Calculations on orthorhombic NaAgTe in Cmme, orthorhombic with PBEsol+D3(BJ) (remark: doubtful: it relaxed to a cell whose proportions differ from the given one's by over 8%) yield a unit cell volume (Z = 4) of 332.6 Å³ and a volume per atom of 27.72 Å³.
Calculations on orthorhombic BeCoRhO4 in Pnma, orthorhombic with HSE06 yield a unit cell volume of 245.6 Å³, a number of atoms in the cell of 28 and a volume per atom of 8.770 Å³.
Calculations on rhombohedral MgSn3S2Se2 in R-3m, rhombohedral with r²SCAN yield a unit cell volume (hexagonal axes) of 583.2 Å³ and a number of formula units Z of 3.
Calculations on orthorhombic Na2HgGeO4 in Pmn21, orthorhombic with r²SCAN yield a unit cell volume (16 atoms) of 235.8 Å³.
With r²SCAN, we obtain for monoclinic CaInAlCl4F2 in C2, monoclinic a unit cell volume of 444.5 Å³ and a number of atoms in the cell of 18.
With Tersoff (force field), we obtain for monoclinic SiGe in C2/c, monoclinic a unit cell volume of 340.4 Å³ and a number of formula units Z of 8.
Calculations on Cu5AuGe2 in I4/mmm with r²SCAN yield a unit cell volume of 214.4 Å³, a number of formula units Z of 2 and a volume per atom of 13.40 Å³.
Calculations on shandite-type Ni3Pb2Se2 in R-3m, rhombohedral with PW91 yield a unit cell volume (hexagonal axes) of 408.1 Å³, a number of formula units Z of 3 and a volume per atom of 19.43 Å³.
Calculations on V5Pd2 in I4/mmm with r²SCAN yield a unit cell volume of 192.9 Å³, a number of formula units Z of 2 and a volume per atom of 13.78 Å³.
With rev-vdW-DF2, we obtain for GeSc4Te7 in P-3m1 a unit cell volume (Z = 1) of 350.1 Å³.
Calculations on Cs3W5S10F3 in P-1 with r2SCAN+rVV10 yield a unit cell volume of 888.3 Å³ and a number of formula units Z of 2.
Calculations on tetragonal BaSrHf2Pd4 in P4/mmm, tetragonal with PBEsol yield a unit cell volume of 173.1 Å³ and a number of atoms in the cell of 8.
With r²SCAN, we obtain for orthorhombic W2RhIr in Pmmm, orthorhombic a unit cell volume of 59.04 Å³ and a number of formula units Z of 1.
Calculations on NaCuI2 in R-3m with PET-OMAD-S (machine-learned potential) yield a unit cell volume (hexagonal axes, 12 atoms) of 320.8 Å³.
Calculations on monoclinic NaVO2F2 in P21, monoclinic with r²SCAN yield a unit cell volume (Z = 2) of 151.8 Å³.
Calculations on Ta7Pt in I4/mmm with MS1 yield a unit cell volume of 274.1 Å³, a number of formula units Z of 2 and a volume per atom of 17.13 Å³.
With r2SCAN+rVV10, we obtain for hexagonal KLi2Ag3S3 in P6322, hexagonal a unit cell volume of 373.7 Å³ and a number of formula units Z of 2.
Calculations on TlSe-type thallium indium disulfide with PBEsol yield a unit cell volume of 396.2 Å³, a number of atoms in the cell of 16 and a volume per atom of 24.76 Å³.
With r²SCAN, we obtain for tetragonal TaTiPd2 in P4mm, tetragonal a unit cell volume (4 atoms) of 63.88 Å³ and a volume per atom of 15.97 Å³.
With r2SCANh, we obtain for PtMoO4 in I-4 a unit cell volume (Z = 2) of 189.8 Å³.
Calculations on Cs2NaLaF6 in Fm-3m with PBE yield a unit cell volume of 834.4 Å³, a number of atoms in the cell of 40 and a volume per atom of 20.86 Å³.
Calculations on PdPtAsI in P3m1 with SevenNet-0 (machine-learned potential) yield a unit cell volume (Z = 1) of 85.40 Å³.
With HSE06, we obtain for Zr8Mo in I4/mmm a unit cell volume of 401.2 Å³, a number of formula units Z of 2 and a volume per atom of 22.29 Å³.
With PET-MAD-S 1.6 (machine-learned potential), we obtain for m-hafnia a unit cell volume of 138.9 Å³ and a number of formula units Z of 4.
Calculations on rhombohedral Ba2AcNbO6 in R-3, rhombohedral with r²SCAN yield a unit cell volume (hexagonal axes) of 504.0 Å³ and a number of atoms in the cell of 30.
Calculations on Sc3InS in Pm-3m with MS-PBEl yield a unit cell volume of 113.4 Å³, a number of formula units Z of 1 and a volume per atom of 22.67 Å³.
Calculations on cubic silver(I) oxide with PBE yield a unit cell volume of 113.1 Å³ and a number of formula units Z of 2.
Calculations on orthorhombic K2LiAlN2 in Ibam, orthorhombic with r²SCAN yield a unit cell volume of 346.8 Å³ and a number of formula units Z of 4.
With HSE06, we obtain for monoclinic SnNbO3F in P21/c, monoclinic a unit cell volume (24 atoms) of 344.4 Å³.
Calculations on orthorhombic NbW3NiSi7 in Pmm2, orthorhombic with PBEsol yield a unit cell volume (12 atoms) of 179.0 Å³.
With r2SCAN+D3(BJ), we obtain for orthorhombic YTaN2O in Pmc21, orthorhombic a unit cell volume (10 atoms) of 129.0 Å³.
Calculations on hexagonal Re3Fe in P63/mmc, hexagonal with r²SCAN yield a unit cell volume of 110.6 Å³, a number of formula units Z of 2 and a volume per atom of 13.83 Å³.